With r2SCAN meta-GGA, we obtain for orthorhombic CoHoGe in Pnma a volume of the conventional unit cell of 208.1 Å³, a number of formula units Z of 4 and a volume per atom of 17.34 Å³.
Calculations on tetragonal CdAuSc2 in P4/mmm with r2SCAN meta-GGA yield a volume of the conventional unit cell of 82.07 Å³, a number of atoms in the cell of 4 and a volume per atom of 20.52 Å³.
With r2SCAN meta-GGA, we obtain for rhombohedral CuAg4Cl5 in R3m (remark: doubtful: it relaxed to a cell whose proportions differ from the given one's by over 8%) a volume of the conventional unit cell (hexagonal axes, 30 atoms) of 732.7 Å³.
With PET-OMAD-S (machine-learned potential), we obtain for tetragonal AgBS2 in I-42d a volume of the conventional unit cell of 250.8 Å³ and a number of formula units Z of 4.
With PBEsol+D3, we obtain for rhombohedral GaBP2 in R3m a volume of the conventional unit cell (hexagonal axes) of 188.4 Å³ and a number of atoms in the cell of 12.
With HSE06 hybrid DFT, we obtain for monoclinic ZnHgMg2Se4 in Cm a volume of the conventional unit cell (16 atoms) of 420.1 Å³ and a volume per atom of 26.26 Å³.
Calculations on Sr2MnTeO6 in P21/c with r2SCAN+U yield a volume of the conventional unit cell of 260.8 Å³ and a number of atoms in the cell of 20.
With DFT (PBEsol), we obtain for cubic Y3LaO6 in Ia-3 a volume of the conventional unit cell of 1234 Å³ and a number of formula units Z of 8.
Calculations on orthorhombic Sn2GdLi in Cmcm with r2SCAN meta-GGA yield a volume of the conventional unit cell (16 atoms) of 378.7 Å³.
Calculations on alpha-AlAgO2 with MACE-MPA-0+D3(BJ) (machine-learned potential) yield a volume of the conventional unit cell (hexagonal axes, 12 atoms) of 134.9 Å³.
With r2SCAN meta-GGA, we obtain for hexagonal Sc4SeS3 in P6_3/mmc a volume of the conventional unit cell of 293.0 Å³, a number of atoms in the cell of 16 and a volume per atom of 18.31 Å³.
With OFR2, we obtain for TaPdS2 in P-6m2 a volume of the conventional unit cell (Z = 1) of 70.03 Å³.
With rMS-RPBEl, we obtain for tetragonal HgNi2Sc3 in P4/mmm a volume of the conventional unit cell (Z = 1) of 106.8 Å³.
With DFT-LDA, we obtain for AgBSn in P63/mmc a volume of the conventional unit cell of 102.7 Å³, a number of atoms in the cell of 6 and a volume per atom of 17.12 Å³.
Calculations on rhombohedral MgB2GeO6 in R-3 with PET-OMat-S (machine-learned potential) yield a volume of the conventional unit cell (hexagonal axes) of 270.7 Å³ and a number of atoms in the cell of 30.
With MEAM (force field), we obtain for hexagonal Co5Pd in P-6m2 a volume of the conventional unit cell of 70.81 Å³ and a number of atoms in the cell of 6.
Calculations on wurtzite CdS with PBE+D3(BJ) yield a volume of the conventional unit cell of 99.80 Å³ and a number of atoms in the cell of 4.
Calculations on AuCu in Pm-3m with HSE06 hybrid DFT yield a volume of the conventional unit cell (Z = 1) of 29.58 Å³.
Calculations on Ga2NP in P3m1 with PET-MAD-S 1.6 (machine-learned potential) yield a volume of the conventional unit cell of 124.2 Å³ and a number of atoms in the cell of 8.
With r2SCAN+rVV10, we obtain for PdFe in Pm-3m (remark: not the ground state) a volume of the conventional unit cell (Z = 1) of 27.82 Å³.
Calculations on rhombohedral AlGa2ScS6 in R3 with PET-MAD-S 1.6 (machine-learned potential) yield a volume of the conventional unit cell (hexagonal axes) of 561.2 Å³ and a number of formula units Z of 3.
With HSE06 hybrid DFT, we obtain for Pd4Ga in Cmmm a volume of the conventional unit cell (Z = 2) of 158.8 Å³ and a volume per atom of 15.88 Å³.
With r2SCAN meta-GGA, we obtain for ZnHfO3 in R-3c a volume of the conventional unit cell (hexagonal axes) of 354.0 Å³ and a number of atoms in the cell of 30.
Calculations on orthorhombic CdMg5Fe in Ama2 with SevenNet-l3i5 (machine-learned potential) (remark: not the ground state) yield a volume of the conventional unit cell (Z = 4) of 571.0 Å³.